DFT results

Pb2Al3 (Immm); GGA-PBEsol; unit-cell volume: 225.3 Å³; number of atoms in the cell: 10
15R-ZnS (R3m); HSE06+D3; unit-cell volume (hexagonal axes): 577.2 Å³; number of formula units Z: 15
BiPSe4 (Cm); PET-OMat-S (machine-learned potential); volume of the unit cell: 425.3 Å³; number of atoms in the cell: 12
Hf3Se5Te (R3); r2SCAN+D3(BJ); unit cell volume (hexagonal axes): 712.9 Å³; number of atoms in the cell: 27
Li2Cr3V2S8 (lithium chromium vanadium sulfide) (P-3m1); r2SCAN+rVV10; conventional cell volume (15 atoms): 251.5 Å³
Lu2YAlO6 (lutetium yttrium aluminum oxide) (R-3); PET-MAD-S 1.6+D3(BJ) (machine-learned potential); unit cell volume (hexagonal axes): 367.0 Å³; number of formula units Z: 3; volume per atom: 12.23 Å³
NaK3Br4 (Cmmm); DFT-LDA; unit cell volume: 492.5 Å³; number of formula units Z: 2; volume per atom: 30.78 Å³
YSc2Al2N5 (yttrium scandium aluminum nitride) (R-3m); GGA-PBE; volume of the unit cell (hexagonal axes, 30 atoms): 327.8 Å³
CrNi5 intermetallic (Amm2); MEAM (force field); cell volume V: 133.0 Å³; number of atoms in the cell: 12
Zn4SiGeO8 (I-4); r²SCAN; unit cell volume: 328.8 Å³; number of atoms in the cell: 28; volume per atom: 11.74 Å³
platinum; GGA-PBEsol; unit-cell volume: 60.05 Å³; number of atoms in the cell: 4
LiGaSi (F-43m); r²SCAN; cell volume: 201.0 Å³; number of atoms in the cell: 12
CsFeNbO4 (I-4); GGA-PBE; unit cell volume (Z = 2): 319.9 Å³; volume per atom: 22.85 Å³
Nb4W2Co8CuAg (Fmmm); GGA-PBEsol; cell volume: 823.1 Å³; number of formula units Z: 4
Au2Al2S3Se (C2); GGA-PBEsol; unit cell volume: 333.5 Å³; number of formula units Z: 2
A7 P (R-3m); r2SCAN+rVV10; unit cell volume (hexagonal axes): 94.68 Å³; number of atoms in the cell: 6